Calculated properties

Task: estimate the HSE result for monoclinic Cu3Al14S24 (space group Cm).
Answer: theoretical band gap 0.23 eV